Computed values

Q: What does r2SCAN give for Sr3CaSn4O12 (space group Pm)?
A: The one-dimensional r.m.s. amplitude of vibration of strontium atoms at 298 K is 0.079 Å, the one-dimensional r.m.s. amplitude of vibration of calcium atoms at 298 K is 0.093 Å, the one-dimensional r.m.s. amplitude of vibration of tin atoms at 298 K is 0.053 Å and the one-dimensional r.m.s. amplitude of vibration of oxygen atoms at 298 K is 0.085 Å.

Task: estimate the r²SCAN with HSE06 band edges result for a Sb(Te) center in MgGeTeO6 (space group P-31c, #163) (remark: further charges may be stable).
Answer: E_ZPL (electron capture, initial charge 0) 3.01 eV, relaxation energy for electron capture in charge state 0 1.25 eV, mean phonon energy ħω for electron capture at q = 0 60 meV, lower limit on the Huang–Rhys factor for electron capture by a center of charge 0 20.9, classical barrier for nonradiative electron capture in the 0 charge state 0.62 eV and emission maximum assuming radiative electron capture by a center of charge 0 1.76 eV

Q: What does r²SCAN+rVV10 with HSE06 band edges give for a F(Te) center in 3R-molybdenum(IV) telluride (site 3a at 0 0 0.25)?
A: The ZPL for capture of a valence-band hole (initial charge state 0) is 0.78 eV, the Franck–Condon relaxation energy on hole trapping by the 0 charge state is 0.42 eV, the average vibrational quantum for hole capture by a center of charge 0 is 15 meV, the Huang–Rhys factor (lower bound) for hole capture in the 0 charge state is 27.1, the crossing-point barrier for nonradiative multiphonon hole capture by the center in charge state 0 is 0.08 eV and the free-to-bound emission peak (radiative hole capture, initial q = 0) is 0.36 eV.

Q: What does r2SCAN give for SrNiN (space group Pnma)?
A: The bulk modulus is 75 GPa.

Task: estimate the r2SCAN result for PbFrF3 (space group R3c, #161).
Answer: mean Fr Bader volume 40.4 Å^3, mean Pb Bader volume 21.6 Å^3 and mean F Bader volume 17.2 Å^3

Q: What does r²SCAN + SOC give for Cu4Rh2Ca (space group I4/mmm, #139)?
A: The magnetocrystalline anisotropy energy per unit volume is -4.81 MJ/m³, the E_MAE is -1.5 meV per magnetic atom and the magnetization due to electron spin is 0.14 T.

Q: What does r2SCAN give for AlPtNb (space group Imma, #74)?
A: The bulk modulus is 210 GPa.

Q: What does r²SCAN+rVV10 give for C20H13N3OS (space group P-1, #2)?
A: The enthalpy of formation is 0.06 eV atom⁻¹.

Q: What does r2SCAN give for BaCdS2O8 (space group C2/m, #12)?
A: The n(Ba 5p) per atom summed over filled states is 6.0, the centre of gravity of the occupied Ba 5p states with respect to the top of the valence band is -10.46 eV, the n(Cd 4d) per atom summed over filled states is 10, the centre of gravity of the occupied Cd 4d states with respect to the top of the valence band is -5.77 eV, the n(S 3p) per atom summed over filled states is 1.2 and the centre of gravity of the occupied S 3p states with respect to the top of the valence band is -5.95 eV.

Task: estimate the r²SCAN+U+rVV10 result for AlMnBr6 (space group C2/m, #12).
Answer: computed bandgap energy 0.27 eV

Q: What does r²SCAN, from the Fermi surface give for LaThPb6 (space group P4/mmm)?
A: The mean plasma energy ħω_p is 5.75 eV.

Q: What does r2SCAN give for BaGaBO3F2 (space group P6_3/m, #176) (at 300 K)?
A: The κL along a is 2.4 W/(m K), the lattice thermal conductivity κl in the b direction is 2.4 W/(m K) and the lattice part of the thermal conductivity along c is 2.3 W/(m K).